Simulation summary

When MoZrCN (R3m, no. 160) is calculated with WC (remark: doubtful: it includes the strain energy of another functional's geometry), the energy of formation is -0.97 eV per atom.